First-principles data

- NaAg5Po2F2 (space group I4/mmm): PBEsol+SOC (remark: doubtful: it includes the strain energy of another functional's geometry) energy of mixing ΔE_mix (reference states: Na3PoF and Ag3PoF, both in space group Pm-3m) -22.62 meV per atom